DFT results

* InNiSn in F-43m: PBEsol+DMFT largest persistent d-electron local moment in the paramagnet 0.032 Bohr magnetons, largest instantaneous d-electron local moment 0.943 Bohr magnetons, quasi-particle mass in units of the bare band mass 1.107
* TaNi9Ge2 in P4/mmm: r2SCAN density of states at the Fermi energy including spin-orbit interaction 0.31 per eV per atom